First-principles data

crystal	space group	case	theory	remark	result
monoclinic Ga₃In₂Mg	No. 15	-	r2SCAN	-	N_5s(EF) of In in states/(eV·In atom) 0.11; N_5p(EF) of In in states/(eV·In atom) 0.29; N_4s(EF) of Ga in states/(eV·Ga atom) 0.098; N_4p(EF) of Ga in states/(eV·Ga atom) 0.32
amorphous B₀.₄Mo₀.₃₁W₀.₁₉Ti₀.₁	-	-	r2SCAN	a learned potential made the glass	harmonic specific heat at 500 K 0.307 J/(g K); harmonic specific heat at 600 K 0.316 J/(g K)
Sr2MgS3	P-3m1	-	HSE06	-	formation energy from the elements -1.99 eV per atom
tetragonal In₃CuP₂Te₂	No. 115	electrons in the conduction band	r2SCAN with spin–orbit coupling	The undoped crystal's own electrons and holes change the coefficient by 10 μV/K or more up to 10¹⁸ per cm³ at 600 K and up to 10¹⁹ at 900 K, and the second set's often at heavier doping and lower temperature too. Those values hang on the gap, and on giving electrons and holes the same relaxation time. r2SCAN usually makes a gap too narrow. HSE06 gives these bands a gap of 0.66 eV	Seebeck coefficient at 600 K and a carrier concentration of 1e+18 cm⁻³ -187 μV/K; Seebeck coefficient at 600 K and a carrier concentration of 1e+19 cm⁻³ -106 μV/K; Seebeck coefficient at 600 K and a carrier concentration of 1e+20 cm⁻³ -92 μV/K
LuBiS3	R3c	-	HSE06	-	volume per atom 25.8 Å^3/atom
Ba5P2O2	Ima2	-	r2SCAN+rVV10	-	mean Ba on-site force constant 76 N/m; mean P on-site force constant 58 N/m; mean O on-site force constant 76 N/m
orthorhombic C₂Cl₄N₃P	No. 63	under 8 GPa	GW (G₀W₀@HSE06)	-	calculated bandgap 5.60 eV
ZnAl2Te4	I-4	Zn vacancy	r2SCAN+rVV10 with HSE06 band edges	further charges may be stable	emission FWHM at 300 K for electron capture in charge state -1 0.27 eV
BaSrPt2Ga2	P-3m1	(11-20) surface, 6.5 Å film	r2SCAN	-	surface energy 0.87 J/m^2
hexagonal PdHfSi	No. 189	-	r2SCAN	-	ρ 10.79 g cm⁻³; average distance from each atom to its closest neighbor 2.577 Å; lattice parameter a 6.585 Å; lattice constant c 3.849 Å; minimum nearest-neighbour distance for Pd 2.489 Å
orthorhombic Ba₃Sb₄	No. 43	-	r2SCAN+rVV10	-	average Bader charge of Ba 1.30 e; average Bader charge of Sb -0.98 e
triclinic TeSe	No. 1	-	r2SCAN	-	hole Fröhlich coupling constant 0.27; Fröhlich coupling constant αe 0.15
Zn2SiO4	I-42d	(101) surface	r2SCAN	-	surface energy 1.15 J/m^2
C6H6NO6PZn	P21/m	-	r2SCAN+rVV10	-	energy above the ground-state hull 183 meV/atom; cohesion energy 5.00 eV per atom; ρ 2.23 g cm⁻³
TmRuB2	Pnma	99Ru Mössbauer spectrum	r2SCAN	-	Ru isomer shift relative to Ru metal -0.18 mm/s; Mössbauer quadrupole coupling of ruthenium 0.49 mm/s; EFG tensor eigenvalue Vzz for Ru 6.35 ×10²¹ V/m²; asymmetry parameter η of the Ru EFG tensor 0.79
D019 AlTi₃	-	-	r2SCAN	-	a-axis plasma energy 1.7 eV; plasma energy along the c axis 3.1 eV